Cs2MgSn3Se8 [P212121]; B3LYP (remark: it relaxed far from the starting structure); calculated band gap 2.73 eV [experiment: band gap = 1.92 eV (orthorhombic)]
Ba₄ZnO₅ [I4]; HSE06; calculated band gap 3.78 eV
HfW₂ZrSi₄ [Pm]; optB88-vdW; calculated band gap 0.00 eV
AgVP₂O₇ [P2₁/c]; HSE06; calculated band gap 3.22 eV
TeSe₄ [Cc]; HSE06; calculated band gap 1.17 eV [experiment: TeSe4 (amorphous): optical gap = 1.48 eV (film, 298 K, Tauc plot)]
SbBPAs [Pmm2]; HSE06; calculated band gap 0.00 eV
LiAcNH [P4/nmm]; r²SCAN; calculated band gap 0.84 eV
SrPb2MnCl8 [P2/m]; r2SCAN+U+rVV10; calculated band gap 3.86 eV
RbEu2Cl6 [P-31m]; HSE06; calculated band gap 0.00 eV
Y₄HfPd₁₅ [P4/mmm]; r²SCAN; calculated band gap 0.00 eV
TlCrCl₃ [Pnma]; HSE06; calculated band gap 2.67 eV
VRuAs [F4̄3m]; r²SCAN; calculated band gap 0.44 eV
AlSi3 [P63/mmc]; r²SCAN; calculated band gap 0.00 eV
CdZn₃(CN₂)₄ [I4̄2m]; an optimally tuned hybrid with spin-orbit coupling; calculated band gap 5.07 eV
dicobalt boride [Pnma]; r²SCAN; calculated band gap 0.00 eV [experiment: Co2B (I4/mcm): band gap = 0 eV (a metal, no gap)]
NiTeI2 [P21/m]; HSE06; calculated band gap 0.71 eV